First-principles data

tetragonal Mo$_{8}$ClF$_{47}$(103) [I4mm, #107] was studied in r2SCAN+rVV10 (remark: perhaps lowered by a distortion), where its surface energy equals 0.04 J/m².
rhombohedral InGa$_{4}$PAs$_{4}$(11-20) [R3m, #160] (t$_{film}$ = 4.0 Å) was studied in DFT (r2SCAN), where its surface energy equals 0.52 J/m².